Calculated properties

When La6VN (space group I4mm) is calculated with r2SCAN, the unit-cell volume is 1017 Å³, the number of atoms in the cell is 32 and the volume per atom is 31.78 Å³. When Rb$_2$LaReN$_4$ (space group I$\bar{4}$, No. 82) is calculated with HSE06, the unit-cell volume is 349.4 Å³ and the number of atoms in the cell is 16.